Calculated properties

HfZrNbVN4 (P1, #1)
functional: DFT-HSE06
volume of the unit cell (Z = 2): 174.0 Å³

Ge2Nb2N5 (P63/mmc)
functional: DFT-r2SCAN
unit cell volume (18 atoms): 209.0 Å³

cubic CaSnO3
functional: MACE-MPA-0 (machine-learned potential)
volume of the conventional unit cell: 67.30 Å³
number of atoms in the cell: 5

Mn2ZnTe3 (P-3m1)
functional: DFT (LDA)
unit cell volume (Z = 1): 125.4 Å³
volume per atom: 20.91 Å³

CsBeCl3 (Cmc21, #36)
functional: PET-OMAD-S (machine-learned potential)
unit cell volume (20 atoms): 580.6 Å³
volume per atom: 29.03 Å³

L12 Pd3Sn (Pm-3m, #221)
functional: DFT-PBEsol
unit cell volume: 62.77 Å³
number of formula units Z: 1
volume per atom: 15.69 Å³

C30H40FeN2S6 (P-1)
functional: r²SCAN+rVV10
unit cell volume (79 atoms): 774.2 Å³

Cu2HgSiSeTe3 (Cm, #8)
functional: PET-OMAD-S (machine-learned potential)
conventional cell volume: 416.7 Å³
number of formula units Z: 2
volume per atom: 26.04 Å³

Sc3UN4 (I4/mmm, #139)
functional: DFT-r2SCAN
cell volume V: 196.3 Å³
number of formula units Z: 2

orthorhombic tridymite (SiO2) (C2221, #20)
functional: rigid-ion Morse (force field)
volume of the unit cell (24 atoms): 364.2 Å³
volume per atom: 15.18 Å³

K2Na2GeO4 (C2/m, #12)
functional: WC
volume of the conventional unit cell: 264.8 Å³
number of formula units Z: 2
volume per atom: 14.71 Å³

WNiRu2 (P4/mmm, #123)
functional: DFT-r2SCAN
conventional cell volume: 53.16 Å³
number of formula units Z: 1

Pd3Zn2Al (Cmmm)
functional: vdW-DF-C09
cell volume V: 166.8 Å³
number of atoms in the cell: 12

Ti5S4 (I4/m, #87)
functional: PET-OMAD-S (machine-learned potential)
unit cell volume (18 atoms): 286.7 Å³

Ta3VSe10 (P-4, #81)
functional: PET-MAD-S 1.6 (machine-learned potential)
volume of the conventional unit cell: 377.0 Å³
number of formula units Z: 1

Sr4LaMn5O15 (C2/m)
functional: PBE+U
conventional cell volume: 584.5 Å³
number of atoms in the cell: 50

ScBN2 (P3m1, #156)
functional: vdW-DF
volume of the unit cell: 42.47 Å³
number of formula units Z: 1

orthorhombic perovskite BaTiO3
functional: r²SCANh
volume of the unit cell: 129.4 Å³
number of formula units Z: 2

Heusler Au2TiIn
functional: DFT-PBEsol
cell volume (16 atoms): 282.4 Å³

Na3BiZnS4 (R3m, #160)
functional: DFT-r2SCAN
unit cell volume (hexagonal axes): 593.2 Å³
number of atoms in the cell: 27
volume per atom: 21.97 Å³

PbGe2C (P-6m2, #187)
functional: DFT-PBE
cell volume V: 173.8 Å³
number of atoms in the cell: 8

Ca4Al3CrSiBO14 (P1, #1)
functional: r²SCAN+U
volume of the unit cell (24 atoms): 289.7 Å³

Nb2SnSe6 (P-3m1, #164)
functional: HSE06+D3(BJ)
volume of the conventional unit cell (9 atoms): 193.6 Å³

MnTa3S6 (P6322, #182)
functional: r²SCAN+rVV10
cell volume V: 360.0 Å³
number of atoms in the cell: 20
volume per atom: 18.00 Å³